Calculated properties

Within PBEsol, Si: silicon with 1 B and 2 O added, and 2 Si removed, in charge state −1, structure efa227 is found to have an E − E_start of 0.38 eV.